DFT results

Formula  Symmetry  Functional  Unit-cell volume (Z = 2) [Å³]
Y₂BiC₂  I4/mmm, #139  DFT-PBEsol  198.9